Computed values

Within r²SCAN+rVV10, tetragonal Ba4Mg in I4/mmm is found to have a net magnetisation of 0.00 μB per formula unit.

cubic Y2RuPd in Fm-3m was studied in r²SCAN, where its net magnetisation equals 0.00 μB per formula unit.

tetragonal BaFe2PbO6 in P4/mmm was studied in GGA-PBEsol, where its net magnetisation equals 7.07 μB per formula unit.

monoclinic Cs3KRe2N6 in C2/m was studied in r²SCAN, where its net magnetisation equals 0.00 μB per formula unit.